| Formula | Space group | Functional | Plasma energy [eV] | Root-mean-square Fermi velocity [×10⁵ m/s] | ρ0 × λ [×10⁻¹⁶ Ω m²] | ωp,min [eV] | Drude plasma energy (maximum over directions) [eV] | Best-axis ρλ [×10⁻¹⁶ Ω m²] |
|---|---|---|---|---|---|---|---|---|
| LaAg4Zn8 | I4/mmm, no. 139 | r²SCAN | 5.01 | 5.94 | 12.5 | 4.68 | 5.62 | 10.6 |
| Ta3Ag | Cmmm | r²SCAN | 5.28 | 5.06 | 9.81 | 4.10 | 5.94 | 7.37 |